Simulation summary

When LuSeAt (space group Pmmn) is calculated with r2SCAN+rVV10, the layer height h from lowest to highest nucleus is 6.70 Å, the repeat distance per layer in the bulk is 9.13 Å and the shortest interatomic distance between layers is 4.26 Å.
When Mo₃Nb₂Ti (010) (space group Cmm2, No. 35) (4.5 Å thin film) is calculated with DFT (PBEsol), the work function φ is 4.55 eV.
We ran r2SCAN meta-GGA on Au₄Mg₆Ba (space group P-6m2, No. 187) and found that its imaginary dielectric function ε_2 (interband only) at 0.5 eV is 117, its imaginary dielectric function ε_2 (interband only) at 0.75 eV is 71, its imaginary dielectric function ε_2 (interband only) at 1 eV is 47, its imaginary dielectric function ε_2 (interband only) at 1.25 eV is 28, its imaginary dielectric function ε_2 (interband only) at 1.5 eV is 20 and its imaginary dielectric function ε_2 (interband only) at 2 eV is 17.
When BaTiRuP2 (space group I-4m2) is calculated with r2SCAN meta-GGA, the per-atom electron population of the occupied Ba(5p) states is 6.0, the occupied Ba 5p band center relative to the Fermi level is -13.82 eV, the per-atom electron population of the occupied Ti(3d) states is 2.9, the occupied Ti 3d band center relative to the Fermi level is -2.27 eV, the per-atom electron population of the occupied Ru(4d) states is 7.4 and the occupied Ru 4d band center relative to the Fermi level is -2.67 eV.
When Mn₂YSi₂ (space group I4/mmm, No. 139) is calculated with r2SCAN meta-GGA, the Y-site V_zz is -4.00 ×10²¹ V/m², the electric field gradient asymmetry η at the yttrium nucleus is 0.00, the Mn-site V_zz is 0.72 ×10²¹ V/m², the electric field gradient asymmetry η at the manganese nucleus is 0.00, the magnitude of e²qQ/h at the Mn site is 5.77 MHz and the highest nuclear quadrupole resonance frequency of manganese is 1.73 MHz.
When Sn₄Sc₃La₂ (space group P2₁/c, No. 14) is calculated with r2SCAN meta-GGA, the La-site V_zz is 3.17 ×10²¹ V/m², the electric field gradient asymmetry η at the lanthanum nucleus is 0.55, the magnitude of e²qQ/h at the La site is 15.8 MHz and the highest nuclear quadrupole resonance frequency of lanthanum is 3.28 MHz.
When TaPtCuO₆ (space group P4₂nm, No. 102) is calculated with r2SCAN+U, the Cu-site V_zz is 12.9 ×10²¹ V/m², the electric field gradient asymmetry η at the copper nucleus is 0.20, the magnitude of e²qQ/h at the Cu site is 68.8 MHz, the highest nuclear quadrupole resonance frequency of copper is 34.6 MHz, the Ta-site V_zz is 12.7 ×10²¹ V/m² and the electric field gradient asymmetry η at the tantalum nucleus is 0.33.
We ran SevenNet-0 (machine-learned potential) on TiBaAs₂ (space group P6₃/mmc, No. 194) and found that its cell volume per atom is 25.7 Å³ per atom.
When NbTi₂Si₂ (space group P4/mbm, No. 127) is calculated with r2SCAN meta-GGA (remark: without LO-TO splitting), the top zone-centre optical mode is 463 1/cm.
When a-(Ta₂O₅)₀.₃₈₉(PbO)₀.₄₀₃(TiO₂)₀.₁₁₁(GeO₂)₀.₀₉₇ is calculated with r2SCAN+rVV10 (remark: a learned potential made the glass), the mass density ρ_m is 7.405 g/cc, the elastic modulus is 68.676 GPa, the average cation coordination is 5.660, the average distance between bonded atoms is 2.139 Å and the E_form is -2.645 eV per atom.
We ran r2SCAN meta-GGA on NaBO₄H₄ (space group P2₁2₁2₁, No. 19) (remark: without LO-TO splitting) and found that its top zone-centre optical mode is 3749 1/cm.
When GeSe (space group P2₁3, No. 198) is calculated with r2SCAN meta-GGA, the mass per unit volume is 5.03 g/cc, the formation energy ΔE_cp relative to the most competing phases is 57 meV atom⁻¹ and the E_coh is 3.38 eV per atom. Experimentally, GeSe (Pnma) has a cohesive energy of 642 kJ/mol (heats of formation). Experimentally, GeSe (orthorhombic, Pnma) has a density of 5.52 g/cm³.
When MoN₂ (space group P6₃/mmc, No. 194) (at 5 GPa) is calculated with r2SCAN meta-GGA, the calculated bandgap is 1.23 eV.
We ran HISS on a two-dimensional crystal of TiS₃ (space group Cmcm, No. 63) (3-layer stack) and found that its effective mass of electrons is 0.55 m_0.
When hexagonal WSe₂(0001) on top of monoclinic CaGa₄O₇(20-1) is calculated with r2SCAN+rVV10, the ideal work of separation (W_sep) is 0.05 J m-2, the minimum distance across the interface d_min is 2.65 Å and the potential step due to the interface dipole is -1.29 eV.
When Ga₂YbH₂ (space group P-3m1, No. 164) is calculated with r2SCAN meta-GGA, the mean Bader charge on ytterbium atoms is 1.49 e, the mean Bader charge on gallium atoms is -0.20 e and the mean Bader charge on hydrogen atoms is -0.55 e.
When MnPO₃F·2H₂O (space group P-1, No. 2) is calculated with r2SCAN+U+rVV10, the ΔH_f is -1.83 eV per atom.
We ran r2SCAN meta-GGA on orthorhombic Nb₂BaO₆ (010) (space group C222₁, No. 20) (top layer 4 O, then 2 O, from the bulk band edges) and found that its CBM depth below vacuum is 2.81 eV.
We ran r2SCAN meta-GGA on Y10FeCd3 (space group P63/mmc) and found that its maximum local spin magnetic moment μ_spin within a sphere is 1.93 Bohr magnetons.
When Sn₂Ag₃Si₃P₆ (space group I-43m, No. 217) is calculated with HSEsol, the ΔH_f is -0.17 eV per atom.
When IrNi (space group R-3m, No. 166) is calculated with r2SCAN meta-GGA, the saturation magnetization is 0.59 T and the Fermi-level spin polarization is -18 %.
We ran SevenNet-0 (machine-learned potential) on InHf₄MgC₂ (space group P-6m2, No. 187) and found that its stiffness matrix element C44 is 27.15 GPa, its Hill-averaged Poisson ratio is 0.336, its polycrystalline longitudinal elastic wave velocity v_l is 3.970 km/s, its polycrystalline shear wave velocity is 1.975 km/s and its θ_D^el is 250.5 K.
We ran r2SCAN+rVV10 on MgPTe₃ (space group R-3, No. 148) and found that its band gap pressure coefficient is 2.4 meV/GPa, its calculated band gap volume deformation potential is -0.05 eV, its calculated logarithmic volume derivative of the minimum direct bandgap is -0.06 eV and its bulk modulus of elasticity is 21.2 GPa.
We ran r2SCAN meta-GGA on TiGeO₄ (space group I-4m2, No. 119) and found that its mean vibrational wavenumber of the Ti sublattice is 349 1/cm, its mean vibrational wavenumber of the Ge sublattice is 270 1/cm and its mean vibrational wavenumber of the O sublattice is 480 1/cm.
When Mo₂MgSi₂ (110) (space group P4/mbm, No. 127) (top layer a half layer of Mg, then Mo) is calculated with r2SCAN meta-GGA, the average surface energy is 2.27 J m-2 and the directionally averaged mean tensile surface stress f is 1.7 N/m.
We ran r2SCAN+U on V₃P₂O₈ (space group P4₃32, No. 212) and found that its shear modulus of elasticity is 91 GPa and its Young's modulus E is 227 GPa.
When RuTaAs (100) (space group F-43m, No. 216) (top layer a half layer of Ru, then TaAs) is calculated with r2SCAN meta-GGA, the out-of-plane displacement of outer ruthenium atoms (positive away from the slab centre) is -0.29 Å.
When Hg₂AuAg₃O₈ (space group P-1, No. 2) is calculated with MACE-MPA-0 (machine-learned potential), the incompressibility is 81 GPa.
When BiSbO₄ (space group P1, No. 1) is calculated with DFT (PBEsol) (remark: doubtful: two programs disagree under PBEsol), the hole effective mass (harmonic mean over directions) is 3.397 m_0.
We ran r2SCAN meta-GGA on NbTi₃AlCa₅Si₅O₂₅ (space group P-1, No. 2) and found that its ΔH_f is -3.28 eV per atom.
When TiCa₂GeO₆ (space group Fm-3m, No. 225) is calculated with M06-2X, the calculated bandgap is 8.14 eV.
We ran r2SCAN+rVV10 on Cmcm Pd3S(110) on F-43m GaN(110) and found that its minimum distance across the interface d_min is 2.10 Å and its potential step due to the interface dipole is 0.02 eV.